When LaAgZnAs2 in P3m1 is calculated with a learned potential, harmonic, on a structure that the potential relaxed and DFT didn't, the upper-to-lower edge frequency ratio of the lowest phonon band gap (machine-learning potential, 1 if no gap) is 1, the zero-point vibrational energy (ZPVE) from a machine-learning interatomic potential is 23.9 meV per atom and the vibrational entropy at 298 K by a learned potential is 198.5 J/(mol K).
We ran r²SCAN+rVV10 on CdZnSn2As4 in I-4 and found that its phonon entropy at 50 K is 46.4 J/(mol K), its phonon entropy at 100 K is 117.6 J/(mol K), its phonon entropy at 200 K is 228.0 J/(mol K), its phonon entropy at 298 K is 301.6 J/(mol K), its phonon entropy at 600 K is 436.8 J/(mol K) and its phonon entropy at 1000 K is 538.4 J/(mol K).
We ran r²SCAN on CaCoIn₆ intermetallic in P4/mmm and found that its energy above the convex hull is 76 meV per atom, its cohesive energy is 2.80 eV/atom, its density of states at the Fermi energy is 0.46 per eV per atom, its unrenormalised electronic heat capacity coefficient is 8.64 mJ/(mol K²) and its theoretical density is 6.74 g/cm³.
We ran r²SCAN+rVV10 on FrInSe in Cmcm and found that its energy above the convex hull is 41 meV per atom, its density of states at the Fermi energy is 0.02 per eV per atom, its unrenormalised electronic heat capacity coefficient is 0.18 mJ/(mol K²), its theoretical density is 6.28 g/cm³ and its formation enthalpy with spin-orbit coupling is -0.931 eV/atom.
We ran PBEsol+DMFT on Ta₂RuAl intermetallic in Immm and found that its electronic specific heat coefficient Cel/T is 6.912 mJ/(mol K²).
When cubic Laves phase Ni₂Hf is calculated with PBEsol+DMFT, the electronic specific heat coefficient Cel/T is 4.536 mJ/(mol K²).
We ran r²SCAN+rVV10, harmonic on La₂PI₂ in P3̄m1 and found that its highest phonon frequency calculated with r2SCAN is 273 cm⁻¹, its S_vib(298 K, r2SCAN) is 211.5 J/(mol K) and its largest imaginary phonon frequency from dispersion-corrected r2SCAN (given as negative, 0 if none) is 0 cm⁻¹.
We ran r²SCAN on cerium aluminum germanide (Ce₂Al₃Ge₄) in Cmce and found that its energy above the convex hull is 24 meV per atom, its cohesive energy is 4.32 eV/atom, its density of states at the Fermi energy is 0.38 per eV per atom, its unrenormalised electronic heat capacity coefficient is 8.10 mJ/(mol K²) and its theoretical density is 5.95 g/cm³.
We ran r²SCAN on SrIn₆Sn intermetallic in Cmmm and found that its energy above the convex hull is 94 meV per atom, its cohesive energy is 2.60 eV/atom, its density of states at the Fermi energy is 0.48 per eV per atom, its unrenormalised electronic heat capacity coefficient is 8.96 mJ/(mol K²), its theoretical density is 6.72 g/cm³ and its formation enthalpy with spin-orbit coupling is -0.167 eV/atom.
We ran PBEsol+DMFT on Mn₃Fe₃PtCo intermetallic in P4mm ((001) biaxial strain, ε = +1.5%) and found that its electronic specific heat coefficient Cel/T is 92.16 mJ/(mol K²).
When Ca5Ta4O15 in P-3c1 is calculated with r²SCAN, the phonon entropy at 50 K is 29 J/(mol K), the phonon entropy at 100 K is 118 J/(mol K), the phonon entropy at 200 K is 317 J/(mol K), the phonon entropy at 298 K is 487 J/(mol K), the phonon entropy at 600 K is 850 J/(mol K) and the phonon entropy at 1000 K is 1140 J/(mol K).
We ran PBEsol+DMFT on the (110) facet of CoPd₂Al₃ intermetallic in P4/mmm (thickness t = 8.2 Å) and found that its electronic specific heat coefficient Cel/T is 10.104 mJ/(mol K²).
When CaAg₂Ga intermetallic in Pnma is calculated with r²SCAN, the energy above the convex hull is 20 meV per atom, the cohesive energy is 2.99 eV/atom, the density of states at the Fermi energy is 0.31 per eV per atom, the unrenormalised electronic heat capacity coefficient is 2.92 mJ/(mol K²) and the theoretical density is 6.52 g/cm³.
When Ca6Se5 in C2/m is calculated with r²SCAN+rVV10, the phonon entropy at 50 K is 36 J/(mol K), the phonon entropy at 100 K is 130 J/(mol K), the phonon entropy at 200 K is 283 J/(mol K), the phonon entropy at 298 K is 385 J/(mol K), the phonon entropy at 600 K is 572 J/(mol K) and the phonon entropy at 1000 K is 711 J/(mol K).
When nickel palladium telluride (NiPd₂Te₂) in Ibam is calculated with r²SCAN, harmonic, at constant volume, the constant-volume heat capacity at 298 K (r2SCAN, harmonic approximation) is 120.5 J/(mol K).
When CoBe₃ intermetallic in I4/mmm is calculated with r²SCAN, the energy above the convex hull is 0.0 meV per atom, the cohesive energy is 4.25 eV/atom, the density of states at the Fermi energy is 0.10 per eV per atom, the unrenormalised electronic heat capacity coefficient is 0.88 mJ/(mol K²) and the theoretical density is 4.29 g/cm³.